DFT results

When the cesium cobalt oxide CsCoO2 in I-42d, tetragonal is calculated with r2SCAN+U, the net moment is 0.00 μB/formula unit.

We ran r²SCAN on the iron gallium antimonide Fe3GaSb2 in P6/mmm, hexagonal and found that its net moment is 0.00 μB/formula unit.

We ran vdW-DF-cx on the manganese zinc oxide MnZnO2 in P-6m2, hexagonal (remark: not the ground state) and found that its net moment is 4.94 μB/formula unit.

When Zn2P2O7 (zinc diphosphate) in C2/c, monoclinic is calculated with r²SCAN, the net moment is 0.00 μB/formula unit.

When the zirconium chromium nitride ZrCrN2 in P-3m1, trigonal is calculated with PBE (remark: not the ground state), the net moment is 2.33 μB/formula unit.

We ran r2SCAN+rVV10 on ThO (thorium(II) oxide) in Fm-3m, cubic and found that its net moment is 0.00 μB/formula unit.

We ran r²SCAN on Nb4CrFeB4 in P4/m (remark: another spin order may be lower) and found that its net moment is 2.03 μB/formula unit.

When Mn2Fe3Ge3 in R-3m is calculated with r²SCAN (remark: another spin order may be lower), the net moment is 12.08 μB/formula unit.

When the lithium niobium hydride Li2NbH7 in Amm2, orthorhombic is calculated with r²SCAN, the net moment is 0.00 μB/formula unit.

We ran r²SCAN on the potassium lithium yttrium oxide KLiY2O4 in R-3m, rhombohedral and found that its net moment is 0.00 μB/formula unit.

We ran PBE on the lanthanum scandium hafnium oxide LaScHfO5 in C2/c, monoclinic and found that its net moment is 0.00 μB/formula unit.

We ran r²SCAN on AlGaAsP in R3m, rhombohedral and found that its net moment is 0.00 μB/formula unit.

When CuH4CoO4 in P-1, triclinic is calculated with optB86b-vdW (remark: another spin order may be lower), the net moment is 4.01 μB/formula unit.

We ran r²SCAN on K3Tl2CaO6 in C2/m and found that its net moment is 1.00 μB/formula unit.

We ran r2SCAN+U on the barium cerium chloride BaCeCl5 in C2/c, monoclinic and found that its net moment is 1.00 μB/formula unit.

When CoIrO3 in Pmn21 is calculated with r2SCAN+U, the net moment is 0.00 μB/formula unit.

When MoNbHf4Se6Te6 in P1, triclinic is calculated with HSE06 (remark: another spin order may be lower), the net moment is 1.24 μB/formula unit.

When Ag2AsSe3 in P-1, triclinic is calculated with r²SCAN, the net moment is 0.00 μB/formula unit.

We ran r2SCAN+rVV10 on SnGe2S5 in I4_1md, tetragonal and found that its net moment is 0.00 μB/formula unit.

We ran r²SCAN on intermetallic KNb2Ni8Bi2 in I4/mmm, tetragonal and found that its net moment is 0.00 μB/formula unit.

When KLi2Pd2 in P4/nmm is calculated with r²SCAN, the net moment is 0.00 μB/formula unit.

When Na2ScO2F in P-3m1 is calculated with r²SCAN, the net moment is 0.00 μB/formula unit.

We ran HSE06 on chalcopyrite magnesium silicon arsenide and found that its net moment is 0.00 μB/formula unit.

We ran r²SCAN on intermetallic BaPd3Bi2 in C2/m, monoclinic and found that its net moment is 0.00 μB/formula unit.

When the rubidium potassium thallium telluride Rb2KTlTe4 in Pm, monoclinic is calculated with r2SCAN+rVV10, the net moment is 0.00 μB/formula unit.

When Cr2CuIO6 in R3, rhombohedral is calculated with r²SCAN (remark: another spin order may be lower), the net moment is 6.0 μB/formula unit.

We ran LDA on intermetallic FeRhCu4 in Amm2, orthorhombic (remark: another spin order may be lower) and found that its net moment is 3.06 μB/formula unit.

When Cu2FeSnSe4 (copper iron tin selenide) in I-42m, tetragonal is calculated with r²SCAN, the net moment is 0.00 μB/formula unit.

When intermetallic Hf3Co4Pb4 in Immm, orthorhombic is calculated with PBE, the net moment is 0.01 μB/formula unit.

We ran r²SCAN on BaSrCuSi in R3m and found that its net moment is 0.00 μB/formula unit.

When CsCl-type MnNi is calculated with PBEsol, the net moment is 4.36 μB/formula unit.

We ran r²SCAN on the rhodium germanide Rh2Ge in Fm-3m, cubic and found that its net moment is 0.00 μB/formula unit.